r2SCAN predicts that MgAg14Au (Amm2) has a maximum ρλ over the transport axes of 13.3 ×10⁻¹⁶ Ω m².
r2SCAN gives CaPt2Al2 (I4/mmm) a maximum ρλ over the transport axes of 20.5 ×10⁻¹⁶ Ω m².
r2SCAN predicts that Pt4IrLa7 (Cm, #8) has a maximum ρλ over the transport axes of 35.7 ×10⁻¹⁶ Ω m².
r2SCAN gives HgCaSi (Cmcm, #63) a maximum ρλ over the transport axes of 36.5 ×10⁻¹⁶ Ω m².
r2SCAN predicts that BiZr2Sc2Sb (I4mm, #107) has a maximum ρλ over the transport axes of 29.0 ×10⁻¹⁶ Ω m².
r2SCAN gives Sn4Rh2La3 (C2/m, #12) a maximum ρλ over the transport axes of 52.2 ×10⁻¹⁶ Ω m².
r2SCAN gives SnZn2Mg2 (Cmmm, #65) a maximum ρλ over the transport axes of 10.9 ×10⁻¹⁶ Ω m².
r2SCAN gives ScMgIr2Ga2 (P-3m1) a maximum ρλ over the transport axes of 32.1 ×10⁻¹⁶ Ω m².
r2SCAN predicts that NbCoAuZn (P4mm) has a maximum ρλ over the transport axes of 27.3 ×10⁻¹⁶ Ω m².
r2SCAN predicts that Pt5Ni4 (C2/m, #12) has a maximum ρλ over the transport axes of 9.50 ×10⁻¹⁶ Ω m² and a transport spin polarization of 18 %.
r2SCAN gives Au4CuY5 (P4/mmm, #123) a maximum ρλ over the transport axes of 18.5 ×10⁻¹⁶ Ω m².
r2SCAN predicts that Ga5Ag3Ba2 (P-4m2, #115) has a maximum ρλ over the transport axes of 43.0 ×10⁻¹⁶ Ω m².
r2SCAN predicts that Pd9Cu2Sn (P4/mmm) has a maximum ρλ over the transport axes of 19.2 ×10⁻¹⁶ Ω m².
r2SCAN gives Au2AgBa2 (C2/m, #12) a maximum ρλ over the transport axes of 40.3 ×10⁻¹⁶ Ω m².
r2SCAN predicts that ZnYSi (P63/mmc, #194) has a maximum ρλ over the transport axes of 36.2 ×10⁻¹⁶ Ω m².
r2SCAN gives ZrTi2W (P4/mmm) a maximum ρλ over the transport axes of 11.0 ×10⁻¹⁶ Ω m².